Simulation summary

crystal & space group & functional & result \\
\hline
WReS$_4$ & P-3m1, No. 164 & PBE+D3(BJ) & conventional cell volume (12 atoms) 206.2 Å³ \\
AuSbO4 & I-4 & r2SCAN & conventional cell volume (Z = 2) 182.4 Å³ \\
YGe$_2$ & I4$_1$/amd, No. 141 & r2SCAN+SOC & conventional cell volume (Z = 4) 259.6 Å³ \\
W2Ni3Si & P63/mmc & PBE & conventional cell volume 147.5 Å³; number of formula units Z 2 \\
Cd$_3$ZnSe$_4$ & Pm, No. 6 & PET-OMAD-S+D3(BJ) (machine-learned potential) & conventional cell volume 206.0 Å³; number of formula units Z 1; volume per atom 25.76 Å³ \\
ordered Zr$_{0.75}$Ti$_{0.25}$C & R-3m, No. 166 & r2SCAN & conventional cell volume (hexagonal axes, 48 atoms) 592.8 Å³ \\
InAl$_5$P$_4$Sb$_2$ & P3m1, No. 156 & r2SCAN & conventional cell volume (Z = 1) 288.1 Å³; volume per atom 24.01 Å³ \\
SrAu5 & F-43m & HSE12s & conventional cell volume (24 atoms) 497.0 Å³ \\